## AlGa6Zn in C2/m, No. 12
r²SCAN results
colour parameter L*: 94
a* value: 1
color parameter b*: -1
colour coordinate C* (CIELAB): 1

## AlIn4Mg2Ba in R-3m, No. 166
r²SCAN results
colour parameter L*: 90
a* value: -1
color parameter b*: 3
colour coordinate C* (CIELAB): 3

## CaNi4P2 in R-3m
r²SCAN results
colour parameter L*: 76
a* value: 3
color parameter b*: 6
colour coordinate C* (CIELAB): 7

## Sn4Pt3Rh in P2/m, No. 10
r²SCAN results
colour parameter L*: 78
a* value: 2
color parameter b*: 1
colour coordinate C* (CIELAB): 2

## Rh4Ni4Fe in I4/mmm, No. 139
r²SCAN results
colour parameter L*: 87
a* value: 1
color parameter b*: 2
colour coordinate C* (CIELAB): 3

## Y2Pd4CuP3 in P-4m2
r²SCAN results
colour parameter L*: 73
a* value: 3
color parameter b*: 5
colour coordinate C* (CIELAB): 6

## Zn6Ag5Pd in Immm, No. 71
r²SCAN results
colour parameter L*: 92
a* value: 1
color parameter b*: 35
colour coordinate C* (CIELAB): 35

## Ca2Cu3Ga4 in Fmmm
r²SCAN results
colour parameter L*: 85
a* value: 3
color parameter b*: 3
colour coordinate C* (CIELAB): 5

## Pd7MgSb2As2 in I4/mmm, No. 139
r²SCAN results
colour parameter L*: 85
a* value: -2
color parameter b*: 4
colour coordinate C* (CIELAB): 4

## AlFeSr2O6 in P4/mmm, No. 123
r2SCAN+U results
colour parameter L*: 54
a* value: -2
color parameter b*: -13
colour coordinate C* (CIELAB): 13

## InZnHf2 in P4/mmm, No. 123
r²SCAN results
colour parameter L*: 74
a* value: 3
color parameter b*: 3
colour coordinate C* (CIELAB): 4

## Zn5La2Ge3 in Ibam, No. 72
r²SCAN results
colour parameter L*: 79
a* value: 1
color parameter b*: 0.00
colour coordinate C* (CIELAB): 1